Computed values

- ordered Cs1.5K0.5CdCl4 (P-3m1, No. 164): r²SCAN+rVV10 V/N 34.8 Å³ per atom